DFT results

We ran r2SCAN+rVV10 on Pt(001) on TiO2(001) (anatase structure) and found that its metal–substrate distance is 1.94 Å. We ran r2SCAN+rVV10 on Sc2O3(110) covered by Pd(001) and found that its metal–substrate distance is 2.00 Å. When Si-terminated Mo3Si(110) covered by Ni(001) is calculated with r2SCAN+rVV10, the metal–substrate distance is 1.56 Å. When corundum-structured In2O3(0001) covered by Ag(001) is calculated with r2SCAN+rVV10, the metal–substrate distance is 2.11 Å. We ran r2SCAN+rVV10 on a TaN(100) contact to 1L-TiS3 (remark: the sheet didn't stay whole) and found that its interlayer spacing at the contact is 2.48 Å, its WF of the contact is 3.15 eV and its vacuum-level shift ΔE_vac upon sheet adsorption is 1.70 eV. We ran r2SCAN+rVV10 on WSi2(110) covered by Pd(111) and found that its metal–substrate distance is 2.05 Å. We ran r2SCAN+rVV10 on LaScO3(010) covered by CuAu(101) and found that its metal–substrate distance is 2.00 Å. When YPO4(100) covered by Pd(111) is calculated with r2SCAN+rVV10, the metal–substrate distance is 2.11 Å. When rock salt-structured TaN(110) covered by Os(0001) is calculated with r2SCAN+rVV10, the metal–substrate distance is 2.14 Å. When AlF3(01−12) covered by CoAl(110) is calculated with r2SCAN+rVV10, the metal–substrate distance is 1.97 Å. When polar orthorhombic hafnia-structured ZrO2(210) covered by Rh(001) is calculated with r2SCAN+rVV10, the metal–substrate distance is 1.64 Å. We ran r2SCAN+rVV10 on NaTaO3(120) covered by Ni(111) and found that its metal–substrate distance is 1.32 Å.